formula & space group & functional & MLIP molecular adsorption energy of H₂ (MLIP-relaxed structures) [eV] \\
\hline
(100) orthorhombic CuAsTe surface & Pnma & PET-MAD & -0.06 \\